Formula	Space group	Method	Unit cell volume (Z = 4) [Å³]
AuCa2Cu	Fm-3m	PBEsol	353.2